DFT results

At the r2SCAN level, HfTaTi2N4 (space group I-4m2) shows a density of states within about 0.2 eV of the Fermi level of 0.416 states/eV per atom, a shear modulus (Hill average) of 180.3 GPa, a Young's modulus (Hill average) of 451.1 GPa, an elastic constant C11 of 661.8 GPa, an elastic constant C12 of 123.2 GPa and an elastic constant C13 of 129.1 GPa. According to r2SCAN, CsKSrBr$_4$ (space group Imma) has a density of 2.96 g/cm³, an energy above competing phases of 56 meV/atom and a cohesive energy of 3.39 eV/atom.